{"formula": "Ti10CrSb5", "sg": "I422", "xc": "DFT-r2SCAN", "electric field gradient (EFG) Vzz at chromium nuclei [×10²¹ V/m²]": 2.08, "(Vxx − Vyy)/Vzz at the Cr site": 0.00, "magnitude of e²qQ/h at the Cr site [MHz]": 7.56, "highest pure quadrupole resonance frequency of chromium [MHz]": 3.78}
{"formula": "Hg2SnS", "sg": "P2_1/m", "xc": "r2SCAN+rVV10", "electric field gradient (EFG) Vzz at tin nuclei [×10²¹ V/m²]": -16.7, "(Vxx − Vyy)/Vzz at the Sn site": 0.02, "electric field gradient (EFG) Vzz at sulfur nuclei [×10²¹ V/m²]": 0.90, "(Vxx − Vyy)/Vzz at the S site": 0.99, "magnitude of e²qQ/h at the S site [MHz]": 1.52, "highest pure quadrupole resonance frequency of sulfur [MHz]": 0.873}
{"formula": "Mg2Ni6BC", "sg": "Fm-3m", "xc": "DFT-r2SCAN", "electric field gradient (EFG) Vzz at magnesium nuclei [×10²¹ V/m²]": 0.00, "electric field gradient (EFG) Vzz at nickel nuclei [×10²¹ V/m²]": 1.83, "(Vxx − Vyy)/Vzz at the Ni site": 0.00, "magnitude of e²qQ/h at the Ni site [MHz]": 7.16, "highest pure quadrupole resonance frequency of nickel [MHz]": 3.58, "electric field gradient (EFG) Vzz at boron nuclei [×10²¹ V/m²]": 0.00}
{"formula": "AcInO3", "sg": "Pnma", "xc": "DFT-r2SCAN", "electric field gradient (EFG) Vzz at indium nuclei [×10²¹ V/m²]": 1.28, "(Vxx − Vyy)/Vzz at the In site": 0.77, "magnitude of e²qQ/h at the In site [MHz]": 23.9, "highest pure quadrupole resonance frequency of indium [MHz]": 3.78, "electric field gradient (EFG) Vzz at actinium nuclei [×10²¹ V/m²]": -26.7, "(Vxx − Vyy)/Vzz at the Ac site": 0.11}
{"formula": "MgRh3Al2", "sg": "P-3m1", "xc": "DFT-r2SCAN", "electric field gradient (EFG) Vzz at magnesium nuclei [×10²¹ V/m²]": 0.08, "(Vxx − Vyy)/Vzz at the Mg site": 0.00, "magnitude of e²qQ/h at the Mg site [MHz]": 0.406, "highest pure quadrupole resonance frequency of magnesium [MHz]": 0.122}
{"formula": "MgCu5Ge2", "sg": "P4/mmm", "xc": "DFT-r2SCAN", "electric field gradient (EFG) Vzz at magnesium nuclei [×10²¹ V/m²]": 0.02}
{"formula": "La2Zn5Ga3", "sg": "Ibam", "xc": "DFT-r2SCAN", "electric field gradient (EFG) Vzz at lanthanum nuclei [×10²¹ V/m²]": 6.17, "(Vxx − Vyy)/Vzz at the La site": 0.02, "magnitude of e²qQ/h at the La site [MHz]": 30.7, "highest pure quadrupole resonance frequency of lanthanum [MHz]": 6.59}
{"formula": "C11H6ClMnO4S", "sg": "P-1", "xc": "r2SCAN+rVV10", "electric field gradient (EFG) Vzz at manganese nuclei [×10²¹ V/m²]": -3.26, "(Vxx − Vyy)/Vzz at the Mn site": 0.24, "magnitude of e²qQ/h at the Mn site [MHz]": 26.0, "highest pure quadrupole resonance frequency of manganese [MHz]": 7.72, "electric field gradient (EFG) Vzz at sulfur nuclei [×10²¹ V/m²]": 15.4, "(Vxx − Vyy)/Vzz at the S site": 0.86}
{"formula": "CrSiS3", "sg": "R-3", "xc": "r2SCAN+rVV10", "electric field gradient (EFG) Vzz at chromium nuclei [×10²¹ V/m²]": -1.16, "(Vxx − Vyy)/Vzz at the Cr site": 0.00, "magnitude of e²qQ/h at the Cr site [MHz]": 4.20, "highest pure quadrupole resonance frequency of chromium [MHz]": 2.10, "electric field gradient (EFG) Vzz at silicon nuclei [×10²¹ V/m²]": -3.92, "(Vxx − Vyy)/Vzz at the Si site": 0.00}
{"formula": "TiNbCu2Sn4", "sg": "P4mm", "xc": "DFT-r2SCAN", "electric field gradient (EFG) Vzz at titanium nuclei [×10²¹ V/m²]": -1.67, "(Vxx − Vyy)/Vzz at the Ti site": 0.00, "magnitude of e²qQ/h at the Ti site [MHz]": 9.98, "highest pure quadrupole resonance frequency of titanium [MHz]": 2.14, "electric field gradient (EFG) Vzz at niobium nuclei [×10²¹ V/m²]": -5.18, "(Vxx − Vyy)/Vzz at the Nb site": 0.00}
{"formula": "NbVPd4", "sg": "Pmmm", "xc": "DFT-r2SCAN", "electric field gradient (EFG) Vzz at niobium nuclei [×10²¹ V/m²]": -4.18, "(Vxx − Vyy)/Vzz at the Nb site": 0.54, "magnitude of e²qQ/h at the Nb site [MHz]": 32.3, "highest pure quadrupole resonance frequency of niobium [MHz]": 5.26, "electric field gradient (EFG) Vzz at vanadium nuclei [×10²¹ V/m²]": 2.11, "(Vxx − Vyy)/Vzz at the V site": 0.84}
{"formula": "Ta4InC2As", "sg": "P-6m2", "xc": "DFT-r2SCAN", "electric field gradient (EFG) Vzz at arsenic nuclei [×10²¹ V/m²]": -0.66, "(Vxx − Vyy)/Vzz at the As site": 0.00, "magnitude of e²qQ/h at the As site [MHz]": 4.99, "highest pure quadrupole resonance frequency of arsenic [MHz]": 2.50}
{"formula": "Y3Au2In2", "sg": "Cmmm", "xc": "DFT-r2SCAN", "electric field gradient (EFG) Vzz at indium nuclei [×10²¹ V/m²]": -8.06, "(Vxx − Vyy)/Vzz at the In site": 0.83, "magnitude of e²qQ/h at the In site [MHz]": 150, "highest pure quadrupole resonance frequency of indium [MHz]": 23.6}
{"formula": "Sc4CO3", "sg": "Pm-3m", "xc": "DFT-r2SCAN", "electric field gradient (EFG) Vzz at carbon nuclei [×10²¹ V/m²]": 0.00, "electric field gradient (EFG) Vzz at oxygen nuclei [×10²¹ V/m²]": 1.32, "(Vxx − Vyy)/Vzz at the O site": 0.00, "magnitude of e²qQ/h at the O site [MHz]": 0.820, "highest pure quadrupole resonance frequency of oxygen [MHz]": 0.246}
{"formula": "Rb4MgH6", "sg": "P4/mnc", "xc": "DFT-r2SCAN", "electric field gradient (EFG) Vzz at rubidium nuclei [×10²¹ V/m²]": -8.62, "(Vxx − Vyy)/Vzz at the Rb site": 0.17, "magnitude of e²qQ/h at the Rb site [MHz]": 27.8, "highest pure quadrupole resonance frequency of rubidium [MHz]": 14.0, "electric field gradient (EFG) Vzz at magnesium nuclei [×10²¹ V/m²]": -1.51, "(Vxx − Vyy)/Vzz at the Mg site": 0.00}
{"formula": "Sc3Al5O12", "sg": "Ia-3d", "xc": "DFT-r2SCAN", "electric field gradient (EFG) Vzz at scandium nuclei [×10²¹ V/m²]": -2.46, "(Vxx − Vyy)/Vzz at the Sc site": 0.93, "magnitude of e²qQ/h at the Sc site [MHz]": 13.1, "highest pure quadrupole resonance frequency of scandium [MHz]": 2.54, "electric field gradient (EFG) Vzz at oxygen nuclei [×10²¹ V/m²]": -1.11, "(Vxx − Vyy)/Vzz at the O site": 0.55}
{"formula": "Pd4AgAl", "sg": "P4/mmm", "xc": "DFT-r2SCAN", "electric field gradient (EFG) Vzz at silver nuclei [×10²¹ V/m²]": -1.48, "(Vxx − Vyy)/Vzz at the Ag site": 0.00, "electric field gradient (EFG) Vzz at aluminum nuclei [×10²¹ V/m²]": -0.44, "(Vxx − Vyy)/Vzz at the Al site": 0.00, "magnitude of e²qQ/h at the Al site [MHz]": 1.57, "highest pure quadrupole resonance frequency of aluminum [MHz]": 0.472}
{"formula": "C18H18Br2O10", "sg": "P-1", "xc": "r2SCAN+rVV10", "electric field gradient (EFG) Vzz at bromine nuclei [×10²¹ V/m²]": 75.1, "(Vxx − Vyy)/Vzz at the Br site": 0.03, "magnitude of e²qQ/h at the Br site [MHz]": 560, "highest pure quadrupole resonance frequency of bromine [MHz]": 280}
{"formula": "MgNi15Ge4", "sg": "P4/mmm", "xc": "DFT-r2SCAN", "electric field gradient (EFG) Vzz at magnesium nuclei [×10²¹ V/m²]": 0.18, "(Vxx − Vyy)/Vzz at the Mg site": 0.00, "magnitude of e²qQ/h at the Mg site [MHz]": 0.859, "highest pure quadrupole resonance frequency of magnesium [MHz]": 0.258}
{"formula": "RbYSe2", "sg": "R-3m", "xc": "r2SCAN+rVV10", "electric field gradient (EFG) Vzz at selenium nuclei [×10²¹ V/m²]": -0.28, "(Vxx − Vyy)/Vzz at the Se site": 0.00}
{"formula": "η-Zr3Zn3O", "xc": "DFT-r2SCAN", "electric field gradient (EFG) Vzz at zirconium nuclei [×10²¹ V/m²]": -2.65, "(Vxx − Vyy)/Vzz at the Zr site": 0.50, "magnitude of e²qQ/h at the Zr site [MHz]": 11.3, "highest pure quadrupole resonance frequency of zirconium [MHz]": 3.23, "electric field gradient (EFG) Vzz at oxygen nuclei [×10²¹ V/m²]": -0.64, "(Vxx − Vyy)/Vzz at the O site": 0.00}
{"formula": "Ag2BiTeO6", "sg": "R-3", "xc": "DFT-r2SCAN", "electric field gradient (EFG) Vzz at silver nuclei [×10²¹ V/m²]": 8.44, "(Vxx − Vyy)/Vzz at the Ag site": 0.00, "electric field gradient (EFG) Vzz at bismuth nuclei [×10²¹ V/m²]": -1.47, "(Vxx − Vyy)/Vzz at the Bi site": 0.00, "magnitude of e²qQ/h at the Bi site [MHz]": 15.0, "highest pure quadrupole resonance frequency of bismuth [MHz]": 2.50}
{"formula": "YSc5Ni4", "sg": "P4/mmm", "xc": "DFT-r2SCAN", "electric field gradient (EFG) Vzz at yttrium nuclei [×10²¹ V/m²]": -10.8, "(Vxx − Vyy)/Vzz at the Y site": 0.00}
{"formula": "Sr2ZnSn2", "sg": "C2/m", "xc": "DFT-r2SCAN", "electric field gradient (EFG) Vzz at zinc nuclei [×10²¹ V/m²]": -1.89, "(Vxx − Vyy)/Vzz at the Zn site": 0.24, "magnitude of e²qQ/h at the Zn site [MHz]": 5.59, "highest pure quadrupole resonance frequency of zinc [MHz]": 1.66}
{"formula": "Pb2TeO5", "sg": "C2/c", "xc": "DFT-r2SCAN", "electric field gradient (EFG) Vzz at lead nuclei [×10²¹ V/m²]": 13.5, "(Vxx − Vyy)/Vzz at the Pb site": 0.13, "electric field gradient (EFG) Vzz at tellurium nuclei [×10²¹ V/m²]": 20.0, "(Vxx − Vyy)/Vzz at the Te site": 0.14}
{"formula": "MgTi2CrIr2Al2", "sg": "P-4m2", "xc": "DFT-r2SCAN", "electric field gradient (EFG) Vzz at magnesium nuclei [×10²¹ V/m²]": 0.25, "(Vxx − Vyy)/Vzz at the Mg site": 0.13, "magnitude of e²qQ/h at the Mg site [MHz]": 1.20, "highest pure quadrupole resonance frequency of magnesium [MHz]": 0.359, "electric field gradient (EFG) Vzz at titanium nuclei [×10²¹ V/m²]": -2.47, "(Vxx − Vyy)/Vzz at the Ti site": 0.73}
{"formula": "PrMo6S8", "sg": "R-3", "xc": "DFT-r2SCAN", "electric field gradient (EFG) Vzz at molybdenum nuclei [×10²¹ V/m²]": -3.39, "(Vxx − Vyy)/Vzz at the Mo site": 0.78, "magnitude of e²qQ/h at the Mo site [MHz]": 1.81, "highest pure quadrupole resonance frequency of molybdenum [MHz]": 0.495}
{"formula": "La2Rh3PdIn2", "sg": "P3m1", "xc": "DFT-r2SCAN", "electric field gradient (EFG) Vzz at palladium nuclei [×10²¹ V/m²]": 2.25, "(Vxx − Vyy)/Vzz at the Pd site": 0.00, "magnitude of e²qQ/h at the Pd site [MHz]": 36.0, "highest pure quadrupole resonance frequency of palladium [MHz]": 10.8}
{"formula": "Ti2FeIr2CuIn2", "sg": "P-4m2", "xc": "DFT-r2SCAN", "electric field gradient (EFG) Vzz at titanium nuclei [×10²¹ V/m²]": -0.96, "(Vxx − Vyy)/Vzz at the Ti site": 0.84, "magnitude of e²qQ/h at the Ti site [MHz]": 5.71, "highest pure quadrupole resonance frequency of titanium [MHz]": 1.13, "electric field gradient (EFG) Vzz at iron nuclei [×10²¹ V/m²]": -0.63, "(Vxx − Vyy)/Vzz at the Fe site": 0.00}
{"formula": "ZrNbAu2Ge4", "sg": "P4mm", "xc": "DFT-r2SCAN", "electric field gradient (EFG) Vzz at zirconium nuclei [×10²¹ V/m²]": 2.19, "(Vxx − Vyy)/Vzz at the Zr site": 0.00, "magnitude of e²qQ/h at the Zr site [MHz]": 9.31, "highest pure quadrupole resonance frequency of zirconium [MHz]": 2.79, "electric field gradient (EFG) Vzz at niobium nuclei [×10²¹ V/m²]": -2.78, "(Vxx − Vyy)/Vzz at the Nb site": 0.00}
{"formula": "Y2SnSb", "sg": "Cmcm", "xc": "r2SCAN+rVV10", "electric field gradient (EFG) Vzz at tin nuclei [×10²¹ V/m²]": -16.0, "(Vxx − Vyy)/Vzz at the Sn site": 0.52, "electric field gradient (EFG) Vzz at antimony nuclei [×10²¹ V/m²]": -4.08, "(Vxx − Vyy)/Vzz at the Sb site": 0.01, "magnitude of e²qQ/h at the Sb site [MHz]": 53.6, "highest pure quadrupole resonance frequency of antimony [MHz]": 16.1}
{"formula": "K3Np2HfS6", "sg": "C2/m", "xc": "r2SCAN+rVV10", "electric field gradient (EFG) Vzz at hafnium nuclei [×10²¹ V/m²]": -2.82, "(Vxx − Vyy)/Vzz at the Hf site": 0.18, "magnitude of e²qQ/h at the Hf site [MHz]": 230, "highest pure quadrupole resonance frequency of hafnium [MHz]": 49.1}